Computed values

[r2SCAN meta-GGA] cubic Pu3SnC [No. 221]: net magnetic moment μ = 3.19 μ_B/atom
[RPBE] tetragonal Rh2VSn [No. 139]: μ_spin(V) = 1.32 μ_B
[DFT-LDA] TiNiSb [P63mc]: near-Fermi-level density of states (DOS, window half-width ≈ 0.2 eV) = 0.753 states/eV per atom
[HSE06 hybrid DFT] Hf2Pt2InSb [I-42d], (101) surface, ending in Pt over HfSb, from the bulk band edges: surface ionization energy = 4.54 eV
[r2SCAN meta-GGA] hexagonal YTiB4 [No. 191]: formation energy = -0.86 eV atom⁻¹
[r2SCAN meta-GGA] Ba2ZnBi2 [C2/c]: lattice parameter along the a axis = 10.25 Å, lattice constant b = 14.47 Å, length of lattice vector c = 7.144 Å
[r2SCAN+rVV10] KTl2BiCl6 [R3]: mh (∥ ab) = 3.3 m_0, hole mass parallel to the c-axis = 12 m_0
[DFT (PBEsol)] rhombohedral ruthenium [No. 166]: lowest zone-center optical phonon frequency (negative if imaginary) = 134.6 cm⁻¹